r2SCAN+rVV10 gives VTe2 [P63mc] (remark: another spin order may be lower) a total spin moment per formula unit of 1.30 μB.

r2SCAN+U+rVV10 predicts that TiOCl [Pmmn] (remark: in its own antiferromagnetic order) has a total spin moment per formula unit of 0.00 μB.

DFT (r2SCAN) gives Fe1 Mn6 N2 Zn1 [P4/mmm, no. 123] (remark: the magnetic order is undecided) a total spin moment per formula unit of 16.66 μB.

r2SCAN+rVV10 gives Na2CeAcS4 [P2/m] a total spin moment per formula unit of 1.00 μB.

DFT (LDA) gives Cs3V2CrF12 [Amm2] (remark: another spin order may be lower) a total spin moment per formula unit of 7.00 μB.

DFT-PBEsol predicts that Ir1 P1 Ru1 [Pnma, no. 62] has a total spin moment per formula unit of 0.00 μB.

r2SCAN+rVV10 predicts that Na2 O2 Pd1 [C2/m, no. 12] has a total spin moment per formula unit of 0.00 μB.

DFT-PBEsol gives In1 Nd1 O1 Se2 [P4/nmm, no. 129] (remark: another spin order may be lower) a total spin moment per formula unit of 2.92 μB.